{"compound": "RhGaSe3", "space_group": "#62", "method": "r²SCAN+rVV10", "one-dimensional rms displacement of Ga atoms at 0 K [Å]": 0.044, "one-dimensional rms displacement of Rh atoms at 0 K [Å]": 0.034, "one-dimensional rms displacement of Se atoms at 0 K [Å]": 0.041}
{"compound": "Ni2SbTe2", "space_group": "#194", "method": "r²SCAN+rVV10", "one-dimensional rms displacement of Ni atoms at 0 K [Å]": 0.043, "one-dimensional rms displacement of Sb atoms at 0 K [Å]": 0.036, "one-dimensional rms displacement of Te atoms at 0 K [Å]": 0.037}
{"compound": "RuLu3O7", "space_group": "#38", "method": "DFT-r2SCAN", "one-dimensional rms displacement of Lu atoms at 0 K [Å]": 0.031, "one-dimensional rms displacement of Ru atoms at 0 K [Å]": 0.029, "one-dimensional rms displacement of O atoms at 0 K [Å]": 0.056}
{"compound": "double perovskite ReLa2LiO6", "method": "DFT-r2SCAN", "one-dimensional rms displacement of Li atoms at 0 K [Å]": 0.089, "one-dimensional rms displacement of La atoms at 0 K [Å]": 0.035, "one-dimensional rms displacement of Re atoms at 0 K [Å]": 0.028, "one-dimensional rms displacement of O atoms at 0 K [Å]": 0.058}
{"compound": "MgGa2Te4", "space_group": "I-42m", "method": "r²SCAN+rVV10", "one-dimensional rms displacement of Mg atoms at 0 K [Å]": 0.062, "one-dimensional rms displacement of Ga atoms at 0 K [Å]": 0.047, "one-dimensional rms displacement of Te atoms at 0 K [Å]": 0.042}
{"compound": "BeCu2SiSe4", "space_group": "#121", "method": "DFT-r2SCAN", "one-dimensional rms displacement of Cu atoms at 0 K [Å]": 0.051, "one-dimensional rms displacement of Be atoms at 0 K [Å]": 0.072, "one-dimensional rms displacement of Si atoms at 0 K [Å]": 0.048, "one-dimensional rms displacement of Se atoms at 0 K [Å]": 0.041}
{"compound": "gadolinium oxybromide (GdOBr)", "space_group": "#129", "method": "r²SCAN+rVV10", "one-dimensional rms displacement of Gd atoms at 0 K [Å]": 0.032, "one-dimensional rms displacement of O atoms at 0 K [Å]": 0.053, "one-dimensional rms displacement of Br atoms at 0 K [Å]": 0.047}
{"compound": "Er2CuS2O14Te2", "space_group": "#2", "method": "DFT-r2SCAN", "one-dimensional rms displacement of Er atoms at 0 K [Å]": 0.032, "one-dimensional rms displacement of Cu atoms at 0 K [Å]": 0.041, "one-dimensional rms displacement of Te atoms at 0 K [Å]": 0.033, "one-dimensional rms displacement of S atoms at 0 K [Å]": 0.041, "one-dimensional rms displacement of O atoms at 0 K [Å]": 0.060}
{"compound": "AgNiAuF6", "space_group": "P-31c", "method": "r²SCAN+U", "one-dimensional rms displacement of Ag atoms at 0 K [Å]": 0.044, "one-dimensional rms displacement of Ni atoms at 0 K [Å]": 0.045, "one-dimensional rms displacement of Au atoms at 0 K [Å]": 0.035, "one-dimensional rms displacement of F atoms at 0 K [Å]": 0.069}
{"compound": "Cs5As2Br12", "space_group": "R-3m", "method": "r²SCAN+rVV10", "one-dimensional rms displacement of Cs atoms at 0 K [Å]": 0.053, "one-dimensional rms displacement of As atoms at 0 K [Å]": 0.046, "one-dimensional rms displacement of Br atoms at 0 K [Å]": 0.055}
{"compound": "Mg2K2Si2O7", "space_group": "#162", "method": "DFT-r2SCAN", "one-dimensional rms displacement of K atoms at 0 K [Å]": 0.052, "one-dimensional rms displacement of Mg atoms at 0 K [Å]": 0.050, "one-dimensional rms displacement of Si atoms at 0 K [Å]": 0.039, "one-dimensional rms displacement of O atoms at 0 K [Å]": 0.054}
{"compound": "Zr3N2", "space_group": "#71", "method": "DFT-r2SCAN", "one-dimensional rms displacement of Zr atoms at 0 K [Å]": 0.033, "one-dimensional rms displacement of N atoms at 0 K [Å]": 0.052}